Computed values

Crystal & Symmetry & Functional & Remark & Result \\
\hline
rhombohedral ZrTi₂Ni₉ & R3̄m & HSE06 + SOC & - & 300 K thermoelectric power (TEP) without doping -5 μV K⁻¹; 600 K thermoelectric power (TEP) without doping 3 μV K⁻¹; 900 K thermoelectric power (TEP) without doping 16 μV K⁻¹ \\
monoclinic Er₂Mo₂C₃ & C2/m & r²SCAN + SOC & The undoped crystal's own electrons and holes change the coefficient by 10 μV/K or more up to 10²¹ per cm³ at 300 K, up to 10²¹ at 600 K and up to 10²¹ at 900 K, and the second set's often at heavier doping and lower temperature too. Those values, of which some even have their sign reversed, hang on the overlap, and on giving electrons and holes the same relaxation time. r2SCAN can close a real gap & thermoelectric power of the undoped crystal along its lowest-resistivity direction at 300 K -2 μV K⁻¹; thermoelectric power of the undoped crystal along its lowest-resistivity direction at 600 K -2 μV K⁻¹; thermoelectric power of the undoped crystal along its lowest-resistivity direction at 900 K -2 μV K⁻¹; Seebeck coefficient α without doping (second most conductive axis, T = 300 K) -12 μV K⁻¹; Seebeck coefficient α without doping (second most conductive axis, T = 600 K) -19 μV K⁻¹; Seebeck coefficient α without doping (second most conductive axis, T = 900 K) -20 μV K⁻¹ \\
Ba3Ge2N2 & P21/m & r²SCAN + SOC & The undoped crystal's own electrons and holes change the coefficient by 10 μV/K or more up to 10²¹ per cm³ at 300 K, up to 10²¹ at 600 K and up to 10²¹ at 900 K, and the second set's often at heavier doping and lower temperature too. Those values, of which some even have their sign reversed, hang on the overlap, and on giving electrons and holes the same relaxation time. r2SCAN can close a real gap. HSE06 gives these bands no gap & Seebeck coeff. (intrinsic, 3rd most conductive direction, 300 K) -2 μV K⁻¹; Seebeck coeff. (intrinsic, 3rd most conductive direction, 600 K) -5 μV K⁻¹; Seebeck coeff. (intrinsic, 3rd most conductive direction, 900 K) -9 μV K⁻¹ \\
orthorhombic BaAu₂SnS₄ & C222₁ & HSE06 + SOC & - & 900 K thermoelectric power (TEP) without doping -19 μV K⁻¹ \\
pyrite-type PbO₂ & - & r²SCAN + SOC & The undoped crystal's own electrons and holes change the coefficient by 10 μV/K or more up to 10²¹ per cm³ at 300 K, up to 10²¹ at 600 K and up to 10²¹ at 900 K, and the second set's often at heavier doping and lower temperature too. Those values, of which some even have their sign reversed, hang on the overlap, and on giving electrons and holes the same relaxation time. r2SCAN can close a real gap. HSE06 gives these bands no gap & 300 K thermoelectric power (TEP) without doping 12 μV K⁻¹; 600 K thermoelectric power (TEP) without doping -22 μV K⁻¹; 900 K thermoelectric power (TEP) without doping -42 μV K⁻¹ \\
monoclinic Cu₂MgSiTeSe₃ & Cm & HSE06 + SOC & - & thermoelectric power of the undoped crystal along its lowest-resistivity direction at 900 K -338 μV K⁻¹; Seebeck coefficient α without doping (second most conductive axis, T = 900 K) -660 μV K⁻¹; Seebeck coeff. (intrinsic, 3rd most conductive direction, 900 K) -787 μV K⁻¹ \\
Y4C7 & P21/c & HSE06 + SOC & - & Seebeck coeff. (intrinsic, 3rd most conductive direction, 300 K) -86 μV K⁻¹; Seebeck coeff. (intrinsic, 3rd most conductive direction, 600 K) -26 μV K⁻¹; Seebeck coeff. (intrinsic, 3rd most conductive direction, 900 K) 24 μV K⁻¹ \\
cubic ScPtBi & F4̄3m & r²SCAN + SOC & The undoped crystal's own electrons and holes change the coefficient by 10 μV/K or more up to 10¹⁹ per cm³ at 300 K, up to 10²⁰ at 600 K and up to 10²⁰ at 900 K, and the second set's often at heavier doping and lower temperature too. Those values, of which some even have their sign reversed, hang on the gap, and on giving electrons and holes the same relaxation time. HSE06 gives these bands no gap & 300 K thermoelectric power (TEP) without doping 4 μV K⁻¹; 600 K thermoelectric power (TEP) without doping 1 μV K⁻¹; 900 K thermoelectric power (TEP) without doping -5 μV K⁻¹ \\